## TaNbRu (P3m1)
DFT (r2SCAN) results
permittivity at 633 nm (ε1): 2.1
permittivity at 633 nm (ε2): 47

## Ba2Pd2Au (C2/m)
DFT (r2SCAN) results
permittivity at 633 nm (ε1): 2.9
permittivity at 633 nm (ε2): 12

## Al4Au3MgSr2 (P-4m2)
DFT (r2SCAN) results
permittivity at 633 nm (ε1): -9.1
permittivity at 633 nm (ε2): 14

## Ba3RhZn (Pmmn)
r2SCAN+rVV10 results
permittivity at 633 nm (ε1): 0.26
permittivity at 633 nm (ε2): 15

## CuIn2 (Fddd)
DFT (r2SCAN) results
permittivity at 633 nm (ε1): -34
permittivity at 633 nm (ε2): 28

## AuAgPdY (F-43m)
DFT (r2SCAN) results
permittivity at 633 nm (ε1): -9.4
permittivity at 633 nm (ε2): 3.4

## GaZn2Ag8 (C2/m)
DFT (r2SCAN) results
permittivity at 633 nm (ε1): -18
permittivity at 633 nm (ε2): 6.8

## Cu5NiGe2 (Pbam)
DFT (r2SCAN) results
permittivity at 633 nm (ε1): -12
permittivity at 633 nm (ε2): 12

## AlPd2La2 (C2/c)
DFT (r2SCAN) results
permittivity at 633 nm (ε1): -8.5
permittivity at 633 nm (ε2): 17

## In5Sr5Si (P-6m2)
DFT (r2SCAN) results
permittivity at 633 nm (ε1): -3.2
permittivity at 633 nm (ε2): 22

## RuMg2Si2 (C2/m)
DFT (r2SCAN) results
permittivity at 633 nm (ε1): 2.8
permittivity at 633 nm (ε2): 16

## HfS (P6_3/mmc)
DFT (r2SCAN) results
permittivity at 633 nm (ε1): 0.51
permittivity at 633 nm (ε2): 19

## Ga2Pt4MgY (R-3m)
DFT (r2SCAN) results
permittivity at 633 nm (ε1): -10
permittivity at 633 nm (ε2): 17

## Rh2Ta (Pnma)
DFT (r2SCAN) results
permittivity at 633 nm (ε1): 10
permittivity at 633 nm (ε2): 24

## CrVTi (Imma)
DFT (r2SCAN) results
permittivity at 633 nm (ε1): -3.0
permittivity at 633 nm (ε2): 42

## Mg9YSr2 (R-3m)
DFT (r2SCAN) results
permittivity at 633 nm (ε1): -8.1
permittivity at 633 nm (ε2): 14